Computed values

Ga₅PtU (P4/mmm, #123)
functional: GGA-PBEsol
remark: not the ground state
volume: 17.7 Å^3/atom

Fe₁₃Zn₃ (Amm2, #38)
functional: r²SCAN
volume: 12.1 Å^3/atom

BeSe₂Te₂Zn₃ (Pmm2, #25), at 3 GPa
functional: r²SCAN-L
volume: 23.0 Å^3/atom

Ga₆S₆SeTe₂ (C2/m, #12)
functional: rev-vdW-DF2
volume: 21.1 Å^3/atom